First-principles data

At the r2SCAN level, calcium bismuth oxide (CaBi2O4) (#62) shows a first-neighbor distance r(Bi–O) of 2.16 Å and a first-neighbor distance r(Ca–O) of 2.43 Å.

At the r2SCAN level, monoclinic rubidium molybdate shows a me* of 3.10 m0.

At the r2SCAN level, titanium tin oxide (Ti2SnO6) (#162) shows an O 2p orbital occupancy per atom of 4.9 and a VBM-referenced center of mass of the occupied O 2p partial DOS of -2.43 eV.

At the r2SCAN+U shifted to the HSE06 gap level, FeMnSbO6 (#102) shows an energy at which direct absorption first reaches 1 per micrometre of 3.27 eV, a calculated absorption onset relative to the band gap of 0.30 eV, an energy at which direct absorption first reaches 10 per micrometre of 3.34 eV, a direct absorption coefficient at 589 nm of 0.00 per μm and a theoretical maximum power conversion efficiency of a 0.5 μm thick solar cell from direct absorption of 2.3 %.

At the r2SCAN+rVV10 level, tetragonal Bi2OS2(001)/cubic Cu3NbSe4(100) shows a minimum atom–atom distance between film and substrate of 2.20 Å.

At the r2SCAN level, the 193Ir Mössbauer effect in strontium iridium gold germanide (Sr2IrAu3Ge4) (#115) shows a δ(Ir) relative to metallic Ir of -0.38 mm/s.

At the r2SCAN level, the Sr-Au-Al compound Sr2Au2Al (#43) shows a Bader volume averaged over Sr sites of 21.2 Å3, a Bader volume averaged over Au sites of 36.5 Å3 and a Bader volume averaged over Al sites of 18.4 Å3.

At the r2SCAN+U level, double perovskite MoFeCa2O6 shows a density of 4.66 g/cm3.